- hexagonal Zr$_{5}$Sb$_{3}$S (space group P6$_{3}$/mcm, hexagonal): GGA-PBEsol cell volume 365.6 Å³, number of formula units Z 2
- cubic Pd$_{4}$In$_{3}$Ca (space group Im$\bar{3}$m, cubic): r²SCAN cell volume (16 atoms) 291.8 Å³, volume per atom 18.24 Å³
- Be2GeO4 (space group R-3): r²SCAN cell volume (hexagonal axes, 126 atoms) 1188 Å³
- hexagonal Tc$_{3}$ReLu$_{2}$ (space group P6$_{3}$/mmc, hexagonal): r²SCAN cell volume (12 atoms) 212.3 Å³